CsTlBa$_{2}$V$_{2}$O$_{8}$ (P2$_{1}$, no. 4); HSE06; calculated lowest direct bandgap: 5.14 eV; calculated E$_{g}$ (with SOC): 4.86 eV
CdGe$_{2}$Se (Pmm2, no. 25); HSE06; calculated lowest direct bandgap: 0.45 eV; density: 5.40 g cm⁻³